Computed values

| Compound | Space group | Functional | Electron effective mass parallel to the layers [m_e] | Electron DOS mass mde [m_e] | Effective density of states in the conduction band at 300 K [cm^-3] | Energy separation to the next conduction band [eV] | mh* [m_e] | Hole eff. mass (in-plane) [m_e] |
|---|---|---|---|---|---|---|---|---|
| Li(XeF2)3(AsF6) | P2_1, #4 | r²SCAN+rVV10 | 2.3 | 3.9 | 1.9e+20 | 0.00 | 43 | 48 |